{"compound": "rhombohedral Mg4Ni5Bi4", "space_group": "R3m, No. 160", "method": "r2SCAN meta-GGA", "permittivity at 633 nm (ε1)": 4.9, "permittivity at 633 nm (ε2)": 9.8}
{"compound": "trigonal Ce2PaO6", "space_group": "P-3m1, No. 164", "method": "r2SCAN meta-GGA", "permittivity at 633 nm (ε1)": 5.6, "permittivity at 633 nm (ε2)": 0.21}
{"compound": "monoclinic K2InAs2", "space_group": "C2/m, No. 12", "method": "r2SCAN+rVV10", "permittivity at 633 nm (ε1)": 11, "permittivity at 633 nm (ε2)": 4.9}
{"compound": "trigonal BiPtTe", "space_group": "P3m1, No. 156", "method": "r2SCAN+rVV10", "permittivity at 633 nm (ε1)": 1.4, "permittivity at 633 nm (ε2)": 24}
{"compound": "orthorhombic ZrNi", "space_group": "Pmma, No. 51", "method": "r2SCAN meta-GGA", "permittivity at 633 nm (ε1)": 2.9, "permittivity at 633 nm (ε2)": 21}
{"compound": "tetragonal Y2IrGa8", "space_group": "P4/mmm, No. 123", "method": "r2SCAN meta-GGA", "permittivity at 633 nm (ε1)": -6.9, "permittivity at 633 nm (ε2)": 25}
{"compound": "monoclinic Ca2SbSe", "space_group": "C2/m, No. 12", "method": "r2SCAN+rVV10", "permittivity at 633 nm (ε1)": 1.9, "permittivity at 633 nm (ε2)": 1.8}
{"compound": "monoclinic Ba3PtAg2", "space_group": "P2/m, No. 10", "method": "r2SCAN meta-GGA", "permittivity at 633 nm (ε1)": -1.6, "permittivity at 633 nm (ε2)": 8.5}
{"compound": "cubic MgWPt6", "space_group": "Fm-3m, No. 225", "method": "r2SCAN meta-GGA", "permittivity at 633 nm (ε1)": 0.92, "permittivity at 633 nm (ε2)": 38}
{"compound": "cubic Ho4Ir7Ge6", "space_group": "Im-3m, No. 229", "method": "r2SCAN meta-GGA", "permittivity at 633 nm (ε1)": 21, "permittivity at 633 nm (ε2)": 16}
{"compound": "hexagonal Ni5Al", "space_group": "P-62m, No. 189", "method": "r2SCAN meta-GGA", "permittivity at 633 nm (ε1)": -11, "permittivity at 633 nm (ε2)": 19}
{"compound": "tetragonal Sr2Au4AlSn3", "space_group": "P-4m2, No. 115", "method": "r2SCAN meta-GGA", "permittivity at 633 nm (ε1)": -2.3, "permittivity at 633 nm (ε2)": 18}
{"compound": "monoclinic SrSb3", "space_group": "C2/m, No. 12", "method": "r2SCAN+rVV10", "permittivity at 633 nm (ε1)": 18, "permittivity at 633 nm (ε2)": 18}
{"compound": "rhombohedral Ca2RuAl3", "space_group": "R-3m, No. 166", "method": "r2SCAN meta-GGA", "permittivity at 633 nm (ε1)": -2.3, "permittivity at 633 nm (ε2)": 19}
{"compound": "orthorhombic Y3Ga8Al3", "space_group": "Immm, No. 71", "method": "r2SCAN meta-GGA", "permittivity at 633 nm (ε1)": -10, "permittivity at 633 nm (ε2)": 31}
{"compound": "hexagonal CaNi3B2", "space_group": "P6_422, No. 181", "method": "r2SCAN meta-GGA", "permittivity at 633 nm (ε1)": 1.2, "permittivity at 633 nm (ε2)": 22}